Simulation summary

- C12H17OP (P21): r²SCAN+rVV10 G 3.6 GPa, Young's modulus (Y) 9.7 GPa, Poisson ratio (ν) 0.37, mass density 1.30 g/cm^3, incompressibility K 11.8 GPa, elastic anisotropy index Aᵁ 6.0
- CoTi4(PO4)6 (R-3): r²SCAN+U G 57.9 GPa, Young's modulus (Y) 149 GPa, Poisson ratio (ν) 0.29, mass density 3.11 g/cm^3, incompressibility K 113 GPa, elastic anisotropy index Aᵁ 0.36
- CoPt3 (P4/mmm): r2SCAN G 96.8 GPa, Young's modulus (Y) 257 GPa, Poisson ratio (ν) 0.33, mass density 18.7 g/cm^3, incompressibility K 252 GPa, elastic anisotropy index Aᵁ 0.66
- Mg5Zr (C2/m): r2SCAN G 25.4 GPa, Young's modulus (Y) 64.6 GPa, Poisson ratio (ν) 0.27, mass density 2.63 g/cm^3, incompressibility K 47.3 GPa, elastic anisotropy index Aᵁ 3.5
- Cu2Ga2SeS3 (C2): r²SCAN+rVV10 G 37 GPa, Young's modulus (Y) 97 GPa
- La5Mg (R32): r2SCAN G 13.0 GPa, Young's modulus (Y) 33.1 GPa, Poisson ratio (ν) 0.27, mass density 5.71 g/cm^3, incompressibility K 24.2 GPa, elastic anisotropy index Aᵁ 0.01
- HfTi2Cr3Ge3 (Pnma): r2SCAN G 80 GPa, Young's modulus (Y) 197 GPa
- Ra5Sb2O2 (P4/mmm): r²SCAN+rVV10 G 15 GPa, Young's modulus (Y) 40 GPa
- C6H16BrN (P21): r²SCAN+rVV10 G 5.0 GPa, Young's modulus (Y) 13.2 GPa, Poisson ratio (ν) 0.30, mass density 1.44 g/cm^3, incompressibility K 11.2 GPa, elastic anisotropy index Aᵁ 0.41
- Ca3Zn8In (R3m): r2SCAN G 19.1 GPa, Young's modulus (Y) 51.3 GPa, Poisson ratio (ν) 0.35, mass density 5.52 g/cm^3, incompressibility K 55.6 GPa, elastic anisotropy index Aᵁ 2.1
- RhBi2 (C2/m): r²SCAN+rVV10 G 13.1 GPa, Young's modulus (Y) 36.1 GPa, Poisson ratio (ν) 0.38, mass density 11.5 g/cm^3, incompressibility K 46.9 GPa, elastic anisotropy index Aᵁ 4.3 [lab value: RhBi2 (α, P21/c): density 12.06 g/cm³ (powder, 293 K, annealed at 250 C, immersion in CCl4)]
- SmRu2 (P63/mmc): r2SCAN G 32.3 GPa, Young's modulus (Y) 90.9 GPa, Poisson ratio (ν) 0.41, mass density 10.8 g/cm^3, incompressibility K 161 GPa
- Sr2Pt4Zn3Al (P-4m2): r2SCAN G 29.5 GPa, Young's modulus (Y) 80.6 GPa, Poisson ratio (ν) 0.37, mass density 10.1 g/cm^3, incompressibility K 100 GPa, elastic anisotropy index Aᵁ 0.42
- Ca4HfN4 (P-1): r2SCAN G 44.5 GPa, Young's modulus (Y) 115 GPa, Poisson ratio (ν) 0.30, mass density 4.34 g/cm^3, incompressibility K 94.0 GPa, elastic anisotropy index Aᵁ 0.70
- bismuth antimonide (R3m): r²SCAN+rVV10 G 22 GPa, Young's modulus (Y) 56 GPa
- Bi2SeS2 (Pnma): r²SCAN+D4 G 17 GPa, Young's modulus (Y) 43 GPa
- Mg2Ir2Ga (Immm): r2SCAN G 52.9 GPa, Young's modulus (Y) 140 GPa, Poisson ratio (ν) 0.32, mass density 9.90 g/cm^3, incompressibility K 116 GPa, elastic anisotropy index Aᵁ 0.76
- half-Heusler ScRhTe: r2SCAN G 52 GPa, Young's modulus (Y) 137 GPa
- MgPd4GaAl2 (R-3m): r2SCAN G 49.0 GPa, Young's modulus (Y) 132 GPa, Poisson ratio (ν) 0.35, mass density 8.17 g/cm^3, incompressibility K 148 GPa, elastic anisotropy index Aᵁ 1.3
- Y12Fe2In3 (I4/mmm): r2SCAN G 32.2 GPa, Young's modulus (Y) 79.5 GPa, Poisson ratio (ν) 0.23, mass density 5.27 g/cm^3, incompressibility K 49.9 GPa, elastic anisotropy index Aᵁ 0.20
- La5IrS4 (I4/mmm): r²SCAN+rVV10 G 40.5 GPa, Young's modulus (Y) 105 GPa, Poisson ratio (ν) 0.29, mass density 6.60 g/cm^3, incompressibility K 83.0 GPa, elastic anisotropy index Aᵁ 1.2
- Zr2FeZn (Fm-3m): PBEsol G 37 GPa, Young's modulus (Y) 101 GPa
- Bi6Ti3TeO18 (P1): r2SCAN G 54.3 GPa, Young's modulus (Y) 133 GPa, Poisson ratio (ν) 0.22, mass density 8.20 g/cm^3, incompressibility K 77.2 GPa, elastic anisotropy index Aᵁ 0.66
- Mg5Rh6Zn (Immm): r2SCAN G 68.2 GPa, Young's modulus (Y) 175 GPa, Poisson ratio (ν) 0.29, mass density 7.69 g/cm^3, incompressibility K 136 GPa, elastic anisotropy index Aᵁ 0.31